{"compound": "Al(001) on YAlO3(100) (orthorhombic perovskite structure)", "method": "r2SCAN+rVV10", "remark": "this method failed a lab check: a work of adhesion's change between two substrates", "W_sep [J/m2]": 1.35, "work of adhesion (capped at twice the metal surface energy) [J/m2]": 1.35, "angle of contact [degrees]": 83}
{"compound": "hexagonal indium nitride (10-10)/tetragonal barium ditelluride (101) junction", "method": "r2SCAN+rVV10", "W_sep [J/m2]": 1.36, "shortest nearest-neighbour distance across the interface [Å]": 2.18, "interface dipole [eV]": 0.471}
{"compound": "Al(001) on TiN(110) (rock salt structure)", "method": "r2SCAN+rVV10", "remark": "this method failed its lab check", "W_sep [J/m2]": 2.90, "work of adhesion (capped at twice the metal surface energy) [J/m2]": 2.39, "angle of contact [degrees]": 0}
{"compound": "titanium aluminide (101) on top of O-terminated PdCoO2(0001)", "method": "r2SCAN+rVV10", "remark": "this method failed its lab check", "W_sep [J/m2]": 4.60, "work of adhesion (capped at twice the metal surface energy) [J/m2]": 4.09, "angle of contact [degrees]": 0}
{"compound": "calcium(001) on top of dimolybdenum boride (101)", "method": "r2SCAN+rVV10", "W_sep [J/m2]": 2.19, "work of adhesion (capped at twice the metal surface energy) [J/m2]": 1.10, "angle of contact [degrees]": 0, "interface spacing [Å]": 2.13}
{"compound": "orthorhombic magnesium germanium nitride (010)/hexagonal calcium monophosphide (10-10) junction", "method": "r2SCAN+rVV10", "W_sep [J/m2]": 1.63, "shortest nearest-neighbour distance across the interface [Å]": 1.69, "interface dipole [eV]": 1.45}
{"compound": "tetragonal barium hydride bromide (001)/rhombohedral yttrium oxyfluoride (0001) junction", "method": "r2SCAN+rVV10", "W_sep [J/m2]": 0.28, "shortest nearest-neighbour distance across the interface [Å]": 2.51, "interface dipole [eV]": 0.57}